Simulation summary

According to r²SCAN, orthorhombic Mn₂Pt₃Cu (No. 47) has an elastic constant C11 of 315 GPa, an elastic constant C12 of 160 GPa, an elastic constant C13 of 89.1 GPa, an elastic constant C22 of 257 GPa, an elastic constant C23 of 158 GPa and an elastic constant C33 of 327 GPa.

According to r²SCAN, monoclinic Tm₃Cu₄Sn₄ (No. 12) has an elastic constant C46 of 0.6 GPa.

According to r2SCAN+rVV10, triclinic CuC₁₀O₂N₂H₈S₂ (No. 2) has an elastic constant C24 of 1.7 GPa, an elastic constant C25 of -2.6 GPa, an elastic constant C26 of 0.0 GPa, an elastic constant C34 of 2.6 GPa, an elastic constant C35 of -4.9 GPa and an elastic constant C36 of -3.4 GPa.

At the r²SCAN level, HgPt2Se3 (P-3m1) shows an elastic constant C11 of 124 GPa, an elastic constant C12 of 49.4 GPa, an elastic constant C13 of 39.7 GPa, an elastic constant C33 of 74.0 GPa, an elastic constant C44 of 13.5 GPa and an elastic constant C14 of 4.7 GPa.